Computed values

With HSE06, we obtain for N vacancy in C4H6AgN3 in I-42d a (0/+1) thermodynamic transition level above the valence band edge of 1.08 eV, a (0/+1) thermodynamic transition level below the conduction band edge of 3.20 eV, a (-1/0) thermodynamic transition level above the valence band edge of 3.01 eV and a (-1/0) thermodynamic transition level below the conduction band edge of 1.27 eV. Calculations on orthorhombic NdTiO₃ in Pnma, No. 62 (at 300 K) with r²SCAN+U yield a median phonon mean free path for heat conduction of 43 nm, a thermal-conductivity-weighted median phonon group velocity of 2.9 km s⁻¹ and a thermal-conductivity-weighted median phonon lifetime of 12 ps. With r2SCAN, we obtain for monoclinic Pb₂Ge₃C in Cm, No. 8 a V/N of 24.0 Å3/atom. Calculations on cubic Mn₂VGa in Fm3̄m, No. 225 with r2SCAN yield a shear elastic modulus of 67 GPa and a tensile modulus of 165 GPa. With r2SCAN, we obtain for orthorhombic HfRh₅ in Cmmm, No. 65 a density of states at the Fermi energy including spin-orbit interaction of 1.17 per eV per atom and an atomization energy per atom with SOC of 5.87 eV per atom. Calculations on Sc4Co2IrCu in R-3m with r2SCAN yield a density of states at the Fermi energy including spin-orbit interaction of 0.58 per eV per atom and an atomization energy per atom with SOC of 4.95 eV per atom. With r2SCAN, we obtain for rhombohedral Ag₄Bi₃InS₈ in R3̄m, No. 166 a volume-normalised absorption cross-section of a small spherical particle in water over 400–700 nm of 4.8 μm²/μm³ and a volume-normalised absorption cross-section of a small spherical particle in water over 700–1350 nm of 0.14 μm²/μm³. Calculations on hexagonal DyCu₃Ga₂ in P6/mmm, No. 191 with r2SCAN yield a volume-normalised absorption cross-section of a small spherical particle in water over 400–700 nm of 21 μm²/μm³ and a volume-normalised absorption cross-section of a small spherical particle in water over 700–1350 nm of 6.2 μm²/μm³.